Computed values

Ba2RhZnSe6 [Fm-3m] / PBEsol+DMFT / Sommerfeld constant: 42.57 mJ/(mol K²)
Hf₄TaNbSe₆Te₆ [No. 1] / PBEsol+DMFT / Sommerfeld constant: 25.74 mJ/(mol K²)
HfNiGe [No. 186] / PBEsol+DMFT / Sommerfeld constant: 1.974 mJ/(mol K²)
CrFe2Al [P4/mmm], (110) surface, 5.9 Å film / PBEsol+DMFT / Sommerfeld constant: 15.140 mJ/(mol K²)
TiIrPdCu [F-43m] / PBEsol+DMFT / Sommerfeld constant: 2.464 mJ/(mol K²)
RuTlTeO₆(112̄0) [No. 149], 5.3 Å thick layer / PBEsol+DMFT / Sommerfeld constant: 9.981 mJ/(mol K²)
TiZr₂C₂ [No. 71] / PBEsol+DMFT / Sommerfeld constant: 6.775 mJ/(mol K²)
NbVN₂ [No. 44], +2.4% axial strain in the [001] direction / PBEsol+DMFT / Sommerfeld constant: 0.864 mJ/(mol K²)
Fe₂AlB₂ [No. 65] / PBEsol+DMFT / Sommerfeld constant: 26.540 mJ/(mol K²)
Ti₂Cu₄Ni₂B [No. 139] / PBEsol+DMFT / Sommerfeld constant: 34.515 mJ/(mol K²)
C15 TiCr₂ / PBEsol+DMFT / Sommerfeld constant: 4.491 mJ/(mol K²)
SmRh₂B₂C(100) [No. 139], 3.8 Å thick layer / PBEsol+DMFT / Sommerfeld constant: 5.250 mJ/(mol K²)
Co₆PtPd [No. 225] / PBEsol+DMFT / Sommerfeld constant: 147.04 mJ/(mol K²)
Pt2VS6 [C2/m] / PBEsol+DMFT / Sommerfeld constant: 40.194 mJ/(mol K²)
Pd₅Ni₇ [No. 12] / PBEsol+DMFT / Sommerfeld constant: 300.2 mJ/(mol K²)
Pd2Sn3 [P63/mmc] / PBEsol+DMFT / Sommerfeld constant: 3.925 mJ/(mol K²)